DFT results

cubic CaCrF6 (Fm-3m) / r2SCAN / volume of the conventional unit cell (32 atoms): 541.6 Å³
monoclinic N (nitrogen) (C2/c) / HSE06+D3(BJ) (remark: doubtful: it relaxed to a cell whose proportions differ from the given one's by over 8%) / volume of the conventional unit cell (8 atoms): 167.2 Å³
rhombohedral As4In4SeZn (R3m) / PBEsol / unit-cell volume (hexagonal axes, 30 atoms): 814.8 Å³
monoclinic C14H8O2 (P2_1/c) / r²SCAN+rVV10 / unit cell volume: 437.3 Å³ / number of atoms in the cell: 48 / volume per atom: 9.110 Å³
triclinic PdTa5 (P-1) / EAM (force field) / volume of the unit cell (6 atoms): 107.5 Å³
monoclinic Br5InK2 (C2) / r²SCAN+D4 / unit-cell volume (Z = 2): 625.5 Å³
LaYO3 (P3m1) / SCAN / cell volume (Z = 1): 74.53 Å³
La3Ag2In (P4/mmm) / r2SCAN / unit cell volume: 173.0 Å³ / number of formula units Z: 1
orthorhombic Br4CdNa2 (Cmmm) / r²SCAN+rVV10 / cell volume V: 395.5 Å³ / number of formula units Z: 2 / volume per atom: 28.25 Å³
BaLaBi (Imm2) / PBE / unit cell volume (12 atoms): 473.4 Å³
rhombohedral Bi3SbTe6 (R3m) / r²SCAN+rVV10 / unit-cell volume (hexagonal axes, 30 atoms): 1040 Å³
monoclinic LiNSn (C2/m) / r²SCAN+rVV10 / unit cell volume: 175.7 Å³ / number of atoms in the cell: 12
trigonal Hg3Se8Zn5 (P3m1) / Stillinger-Weber (force field) / cell volume V (16 atoms): 394.3 Å³ / volume per atom: 24.64 Å³
rhombohedral AlGaPSb (R3m) / PBE / volume of the unit cell (hexagonal axes): 301.7 Å³ / number of formula units Z: 3
tetragonal TaAs (tantalum arsenide) (I4_1md) / PET-OMat-S (machine-learned potential) / cell volume V: 141.1 Å³ / number of atoms in the cell: 8
Mg2SiO4 (Fd-3m) / r2SCAN / volume of the unit cell (56 atoms): 523.6 Å³
cubic CoMo2 (Fm-3m) / PBE (remark: not the ground state) / unit cell volume: 188.7 Å³ / number of formula units Z: 4
B4N3As (P-6m2) / PET-OMat-S+D3(BJ) (machine-learned potential) / volume of the unit cell (8 atoms): 93.86 Å³
hexagonal CdNaP (P-6m2) / PBEsol / cell volume: 71.77 Å³ / number of atoms in the cell: 3 / volume per atom: 23.92 Å³
cubic CsNa2Sb (Fm-3m) / r2SCAN / unit cell volume (Z = 4): 525.8 Å³
tetragonal AlLa2O6Sc (P4/mmm) / MACE-MPA-0 (machine-learned potential) / unit cell volume (10 atoms): 122.9 Å³
tetragonal NdB4 (neodymium tetraboride) (P4/mbm) / AM05 / unit-cell volume: 210.8 Å³ / number of atoms in the cell: 20
Cu2As4S3Cl2 (P21/m) / r²SCAN+rVV10 / volume of the unit cell (22 atoms): 487.1 Å³ / volume per atom: 22.14 Å³
LiAlTiO4 (Imma) / r2SCAN / unit cell volume: 273.0 Å³ / number of atoms in the cell: 28
D023 MgAg3 (I4/mmm) / r2SCAN / unit cell volume (16 atoms): 278.7 Å³
CdZn2O3 (Cmc21) / HSE06 / conventional cell volume (Z = 4): 317.0 Å³ / volume per atom: 13.21 Å³
ZrS2O6 (P-3m1) / SCAN+rVV10 / unit cell volume: 127.8 Å³ / number of formula units Z: 1
monoclinic CClLaN2 (P2_1/m) / r2SCAN / conventional cell volume (Z = 2): 160.3 Å³
hexagonal Cu3Pd5 (P6_3/mcm) / r2SCAN / unit-cell volume: 225.5 Å³ / number of formula units Z: 2 / volume per atom: 14.09 Å³
tetragonal Ni5Pt2Rh (I4/mmm) / MACE-MPA-0 (machine-learned potential) / unit cell volume: 203.4 Å³ / number of formula units Z: 2
tetragonal CMn2Si2Ta2 (I4/mmm) / HSEsol (remark: doubtful) / conventional cell volume (14 atoms): 175.8 Å³ / volume per atom: 12.55 Å³
tetragonal BGa2In2N5 (I-4m2) / WC / unit cell volume (Z = 2): 234.6 Å³